Calculated properties

At the r2SCAN level, orthorhombic Ca2AuSn in Amm2 shows a maximum ρλ over the transport axes of 49.1 ×10⁻¹⁶ Ω m².
According to r2SCAN, tetragonal Y4RuAg3 in P4/mmm has a maximum ρλ over the transport axes of 13.7 ×10⁻¹⁶ Ω m².